1. orthorhombic indium iodide (InI) in Cmcm: MACE-MPA-0 (machine-learned potential) volume of the unit cell (8 atoms) 320.4 Å³
2. Cs2TeS2 in Cmc21: vdW-DF-cx unit cell volume 687.5 Å³, number of atoms in the cell 20
3. alpha-quartz-type BeF2: PBEsol (remark: doubtful) conventional cell volume 101.2 Å³, number of atoms in the cell 9
4. MgNiSi in P4/nmm: PET-OMat-S (machine-learned potential) unit cell volume (6 atoms) 91.36 Å³
5. monoclinic intermetallic CaLaPt4 in C2/m: PBEsol unit cell volume (Z = 2) 260.3 Å³
6. tetragonal rubidium sodium indium telluride (RbNaIn2Te4) in I422: r2SCAN unit cell volume 557.8 Å³, number of formula units Z 2
7. tetragonal lutetium manganese germanide (LuMn2Ge2) in I4/mmm: r2SCAN unit cell volume 172.5 Å³, number of atoms in the cell 10
8. hexagonal TiSiC2 in P63mc: LDA cell volume 91.00 Å³, number of formula units Z 2
9. CuO in P42/mmc: MACE-MPA-0 (machine-learned potential) unit cell volume (Z = 2) 44.76 Å³, volume per atom 11.19 Å³
10. LiCrGeO4 in Pnma: r2SCAN+U unit-cell volume 283.9 Å³, number of formula units Z 4
11. monoclinic Hf2ZrTeS4Se in Cm: BEEF-vdW unit cell volume (18 atoms) 477.2 Å³, volume per atom 26.51 Å³
12. tetragonal intermetallic Co4Pt in I4/m: r2SCAN+rVV10 conventional cell volume 117.4 Å³, number of atoms in the cell 10
13. potarite (PdHg) in P4/mmm: r2SCAN unit cell volume (2 atoms) 35.38 Å³
14. monoclinic Sr2CaTeO6 in P21/c: r2SCAN unit cell volume 279.0 Å³, number of atoms in the cell 20
15. orthorhombic rubidium palladium sulfide (Rb2Pd3S4) in Fmmm: r2SCAN unit cell volume (Z = 4) 899.6 Å³
16. AlB3P4 in R3m: LDA conventional cell volume (hexagonal axes) 317.9 Å³, number of formula units Z 3
17. TaNbRh4Al6 in I4/mmm: r2SCAN volume of the conventional unit cell (24 atoms) 343.7 Å³, volume per atom 14.32 Å³
18. rhombohedral La7PBr12 in R-3: r2SCAN+rVV10 unit cell volume (hexagonal axes) 2059 Å³, number of atoms in the cell 60, volume per atom 34.31 Å³
19. triclinic zirconium copper oxide (Zr6CuO) in P-1: r2SCAN+rVV10 cell volume 152.3 Å³, number of formula units Z 1
20. monoclinic La3YIn2Se3S3 in Cm: r2SCAN+SOC unit-cell volume (24 atoms) 661.6 Å³
21. defect chalcopyrite ZnGa2S4: HSE06+D3 unit cell volume 282.5 Å³, number of formula units Z 2
22. tetragonal hafnium tin sulfide (HfSn3S8) in I-42m: PET-OMat-S (machine-learned potential) volume of the unit cell (Z = 2) 533.5 Å³
23. rock-salt ZrO in Fm-3m: HSE06 unit cell volume 93.91 Å³, number of atoms in the cell 8
24. orthorhombic intermetallic AlCoNiCu in Pmmm: PBEsol cell volume 44.48 Å³, number of formula units Z 1
25. tetragonal cesium ruthenium phosphide (CsRu2P2) in I4/mmm: PBEsol cell volume V 220.9 Å³, number of formula units Z 2
26. tetragonal Au2ZnGeTe4 in I-42m: HSE06 unit cell volume 482.3 Å³, number of formula units Z 2, volume per atom 30.14 Å³
27. hexagonal niobium sulfide (NbS2) in P63/mmc: rev-vdW-DF2 volume of the conventional unit cell 225.7 Å³, number of formula units Z 4, volume per atom 18.81 Å³
28. tetragonal titanium tantalum vanadium germanide (TiTaV2Ge2) in P4mm: MS-B86bl unit cell volume (Z = 1) 90.25 Å³, volume per atom 15.04 Å³
29. orthorhombic BeSiSb2 in Aem2: r2SCAN volume of the conventional unit cell (Z = 8) 791.3 Å³
30. Xe in P63/mmc: SevenNet-l3i5+D3(BJ) (machine-learned potential) unit-cell volume (2 atoms) 124.8 Å³, volume per atom 62.41 Å³
31. monoclinic manganese scandium nitride (MnScN2) in C2/m: r2SCAN unit cell volume (Z = 2) 82.80 Å³
32. NaTi2O4 in Pnma: PBEsol volume of the unit cell (28 atoms) 290.0 Å³